DFT results

Calculations on X1-Lu2SiO5 with r²SCAN yield an energy above the convex hull of 19 meV atom⁻¹, an atomization energy per atom of 7.04 eV atom⁻¹ and a theoretical density of 7.83 g/cc. As measured, Lu2SiO5 (C2/c) has a density of 7.4 g/cm³ (298 K, Ce-activated).